* tetragonal GaBAs2 (P-4m2): PBE (remark: doubtful: it includes the strain energy of another functional's geometry) mixing enthalpy with respect to F-43m GaAs and F-43m BAs 192.6 meV atom⁻¹